formula, symmetry, theory, remark, net magnetic moment [μB per formula unit]
keatite (SiO2), "P4_32_12, No. 96", DFT-r2SCAN, -, 0.00
intermetallic Zr4MnCu, "P4/mcc, No. 124", DFT-r2SCAN, -, 0.00
TlInP2Se6, "R-3, No. 148", r2SCAN+rVV10, -, 0.00
CeRuAsO, "P4/nmm, No. 129", DFT-HSE06, -, 0.98
Ba2Eu2Cu2Ti2O11, "P4/mmm, No. 123", r2SCAN+U, -, 0.00
intermetallic MnFe3NiAl3, "R-3m, No. 166", DFT-r2SCAN, -, 5.67
BiRuF6, R-3, DFT-r2SCAN, the magnetic order is undecided, 0.00
Y2O2BrCl, P4mm, HSE06+D3, -, 0.00
HfMnNiZn2Ge4, "Cmcm, No. 63", DFT-r2SCAN, -, 0.00
tungsten selenide (WSe2), "P6_3/mmc, No. 194", HSE06+D3, -, 0.00
Ca7La16BeSn8O48, "P1, No. 1", DFT-r2SCAN, -, 0.00
Th3GeSi4, "Fdd2, No. 43", DFT-HSE06, -, 0.00
trirutile Al2TeO6, -, DFT-r2SCAN, -, 0.00
C2N2SBr2, "P2_1/m, No. 11", r2SCAN+D4, -, 0.00
intermetallic Li3SmMg4, "I-42d, No. 122", DFT-r2SCAN, 4f moments left out, 0.00
TiSbI3Cl4, "R-3, No. 148", r2SCAN+D4, -, 0.00
Heusler NbCo2Ga, -, DFT (LDA), -, 1.65
PaSiSe, I4/mmm, DFT-r2SCAN, the magnetic order is undecided, 0.16
strontium calcium uranium oxide (SrCaU2O8), "R-3m, No. 166", PBE0, -, 0.00
Mg2MnVO6, P4/mmm, DFT-PBE, another spin order may be lower, 2.62
YPtGa2, Cmcm, DFT-r2SCAN, -, 0.00
Sc3SbSe2, "P-3m1, No. 164", DFT-r2SCAN, -, 0.00
Cu2Te5I2, "P-3m1, No. 164", r2SCAN+rVV10, -, 0.00
Cu2GeO3, "Ama2, No. 40", DFT-HSE06, -, 0.00
intermetallic Na4AgAu, "I422, No. 97", DFT-r2SCAN, -, 0.00
iron fluoride (FeF6), "R-3, No. 148", r2SCAN+U, -, 4.00
MnFe2, Fmmm, DFT-PBE, another spin order may be lower, 5.12
niobium vanadium oxide (NbV2O6), "Cmcm, No. 63", r2SCAN+U, the magnetic order is undecided, 0.00
thallium calcium uranium selenide (Tl3Ca2USe6), "C2/m, No. 12", r2SCAN+rVV10, -, 0.00
bismuth gold scandium sulfide (Bi16AuSc15S48), "R3, No. 146", DFT-r2SCAN, -, 0.00
niobium cobalt boride (Nb2CoB2), "P4/mbm, No. 127", DFT-r2SCAN, -, 2.0
Be3Sb2P4, "P2_1/m, No. 11", r2SCAN+rVV10, -, 0.00